At the optB88-vdW level, CaLaPd2As2 (P-3m1) shows a volume of the unit cell of 132.1 Å³, a number of atoms in the cell of 6 and a volume per atom of 22.02 Å³. At the DFT (PBEsol) level, TaNbRu₆ (P4/mmm) shows a conventional cell volume of 114.4 Å³ and a number of formula units Z of 1.